Co3CuAg4 [P4/mmm] was studied in SevenNet-0 (machine-learned potential), where its unit cell volume (8 atoms) equals 117.2 Å³ and its volume per atom equals 14.65 Å³.